DFT results

We ran HSE06 on K1 Np1 S2 (space group R-3m, no. 166) and found that its calculated band gap is 1.36 eV.
When the (001) surface of SrCuO2 (space group Cmcm) (ending in SrCuO2 over SrCuO2, from the bulk band edges) is calculated with HSE06, the VBM depth below vacuum is 4.59 eV.
We ran r2SCAN on a (010)-oriented double perovskite Ca<sub>2</sub>InOsO<sub>6</sub> surface (O termination above O) and found that its Δz of surface O (positive away from the slab center) is -0.24 Å.
When Ag2 Al2 Ga1 (space group R-3m, no. 166) is calculated with r2SCAN, the 450 nm reflectance is 83 %, the 550 nm reflectance is 81 %, the 633 nm reflectance is 81 % and the 650 nm reflectance is 80 %.
We ran r2SCAN+rVV10 on the (0001) surface of WSeS (space group P-3m1) (ending in Se over W, Se and S) and found that its cleavage energy is 25.7 meV Å⁻² and its directionally averaged tensile surface stress is 0.0 N/m.
When Ba2 Bi1 Ge1 S5 (space group Cmc2<sub>1</sub>, no. 36) is calculated with r2SCAN+rVV10 (remark: metallic, and in good metals electrons carry most of the heat), the B/G is 1.96, the longitudinal acoustic velocity is 3.86 km s⁻¹, the transverse speed of sound is 2.13 km s⁻¹, the mean acoustic wave velocity is 2.37 km s⁻¹, the Θ<sub>D</sub> is 236 K and the minimum lattice contribution to the thermal conductivity is 0.50 W/m·K.
We ran r2SCAN on strontium magnesium tantalate (space group P-3m1, no. 164) and found that its G is 95 GPa and its Young modulus is 236 GPa.
We ran r2SCAN on Co5 Fe1 (space group Cmmm, no. 65) and found that its iron 3d density of states at the Fermi energy per eV per iron atom is 0.34 and its cobalt 3d density of states at the Fermi energy per eV per cobalt atom is 0.70.
When CdPb4S4Se (space group R3m) is calculated with r2SCAN, the harmonic average of the effective mass of holes over crystal directions is 0.249 m_0.
When Al5 Nb2 Zr1 (space group I4/mmm, no. 139) is calculated with r2SCAN, the average interband ε₂ between 800 and 2500 nm is 34.
When Ba2 Ca1 Cu1 F14 Mn2 (space group C2/c, no. 15) is calculated with r2SCAN+U, the E<sub>hull</sub> is 0.0 meV per atom and the ρ is 4.58 g/cc.
We ran r2SCAN on a neutral Pt vacancy (next to 4 Pd and 8 Pt) in Ag2 Pd1 Pt5 (space group C2/m, no. 12) (32-atom cell) and found that its electronic DOS in a window of about ±0.4 eV centered on the Fermi energy is 1.086 states/eV per atom.
When Zn incorporated on the Cu sublattice in Cu1 K1 S1 (space group Pnma, no. 62) is calculated with r2SCAN+rVV10 with HSE06 band edges, the E<sub>ZPL</sub> (hole capture, initial charge 0) is 1.94 eV, the Franck-Condon shift d<sub>FC</sub> for capture of a hole by a center of charge 0 is 0.74 eV, the mean phonon energy ħω for hole capture at q = 0 is 22 meV, the S (Huang–Rhys, lower bound) for h⁺ capture at q = 0 is 34.3, the classical NMP hole-capture barrier (initial charge state 0) is 0.49 eV and the emission peak energy for radiative hole capture in charge state 0 is 1.20 eV.
We ran r2SCAN+rVV10 on B3 Br1 H12 Na4 (space group P-42m, no. 111) and found that its net magnetic moment μ is 0.00 Bohr magnetons per atom.
When Ga-1212 (Sr2PrCu2GaO7) is calculated with r2SCAN, the c-axis electron effective mass is 0.66 m_0, the electron effective mass along the b axis is 0.66 m_0 and the electron m* (∥ a) is 39 m_0.
We ran HSE06 + SOC on a Mg<sub>0.9375</sub>Zn<sub>0.0625</sub>S/ZnSe heterostructure on GaAs(001) and found that its conduction band offset E<sub>c</sub>(ZnSe) − E<sub>c</sub>(Mg0.9375Zn0.0625S) is -0.510 eV, its valence band offset E<sub>v</sub>(Mg0.9375Zn0.0625S) − E<sub>v</sub>(ZnSe) is -1.553 eV, its calculated bandgap of Mg0.9375Zn0.0625S is 4.382 eV and its calculated bandgap of ZnSe is 2.318 eV.
When C on Al's site next to Ti on Al's site in alpha-Al2O3 (space group R-3c) is calculated with HSE06 (remark: C_Al–Ti_Al(-4) has rearranged away from the named sites; the host may rearrange around C_Al–Ti_Al(-4); the host may rearrange around C_Al(-3)), the E<sub>b</sub> (> 0 is attractive) for n-type limit, E<sub>F</sub> = E<sub>c</sub> is 1.25 eV.
We ran B3PW91 on Ga3 In3 P4 Sb2 (space group Cm, no. 8) (+1.6% biaxial strain in the (001) plane) and found that its calculated band gap is 0.99 eV.
When Cd1 Ge1 Te1 (space group P3m1, no. 156) is calculated with LDA, the atomic volume is 23.9 Å^3/atom.
We ran PBEsol+DMFT at 600 K with a fixed double counting on Fe5 Si3 (space group Pbam, no. 55) (double counting: fixed, bands: pbesol, kelvin: 600) and found that its magnetic-ion contribution to the states at the poorer edge of the DMFT gap (0 if there is no gap or a wide band sets it) is 0.00 %.
When Cu3 F12 La1 Li4 (space group Im-3, no. 204) is calculated with r2SCAN, the enthalpy of formation is -2.83 eV/atom.
When Ca3 Cu2 Zn4 (space group C2/m, no. 12) is calculated with r2SCAN, the imaginary part of the dielectric constant due to interband transitions at 3 eV is 4.5 and the imaginary part of the dielectric constant due to interband transitions at 5 eV is 3.6.
When rubidium cobalt trichloride (space group P6<sub>3</sub>/mmc, no. 194) (at 300 K) is calculated with r2SCAN+U+rVV10, the 50% thermal conductivity accumulation frequency is 57 cm⁻¹ and the 90% thermal conductivity accumulation frequency is 194 cm⁻¹.
When Y2RuGa4Ge2 (space group I4/mmm) is calculated with r2SCAN, the elastic stiffness C11 is 154 GPa, the elastic stiffness C12 is 41.2 GPa, the elastic stiffness C13 is 63.7 GPa, the elastic stiffness C33 is 168 GPa, the elastic stiffness C44 is 47.3 GPa and the elastic stiffness C66 is 46.9 GPa.